First-principles data

HfCo4Al8 (space group I4/mmm); r2SCAN; G 103 GPa; tensile modulus 253 GPa; Poisson ratio (ν) 0.23; density 5.99 g/cm³; bulk modulus under hydrostatic loading 158 GPa; universal anisotropy factor AU 0.22
ScTaAl (space group P4/nmm); r2SCAN; absolute value of the nuclear quadrupole coupling constant of tantalum 220 MHz; highest-frequency Ta NQR line 47.2 MHz; principal EFG component Vzz at the Al site -1.27 ×10²¹ V/m²; electric field gradient asymmetry η at the aluminum nucleus 0.00; absolute value of the nuclear quadrupole coupling constant of aluminum 4.49 MHz; highest-frequency Al NQR line 1.35 MHz
Be2Si2As3P (space group C2), valence-band holes; HSE06+SOC; (S²σ/τ)_max at T = 300 K subject to abs(S) ≥ 100 μV/K 8.8 ×10¹⁰ W/(m K² s); (S²σ/τ)_max at T = 600 K subject to abs(S) ≥ 100 μV/K 35 ×10¹⁰ W/(m K² s)
Ca2LaPaN4 (space group P2/m); r2SCAN; average electron effective mass 0.59 m_e
Cu2MgSiTeSe3 (space group Cm), F(Te) defect; r2SCAN with HSE06 band edges; ε(+1/-1) − Ev 1.14 eV; Ec − ε(+1/-1) 0.63 eV
RuGe (space group R-3m); WC; mean density of states in a window of roughly ±0.2 eV centred on EF 1.252 states/eV per atom; mean Fermi velocity ⟨vF⟩ 2.793 10⁵ m/s
Cd2GeSiP4 (space group I-4); r2SCAN+rVV10; density 4.31 g/cm³; energy above the convex hull of competing phases 0 meV/atom; energy of cohesion 3.43 eV atom⁻¹
Pt2Sn3 (space group P63/mmc); r2SCAN+rVV10; mean density of states in a window of roughly ±0.2 eV centred on EF 0.307 states/eV per atom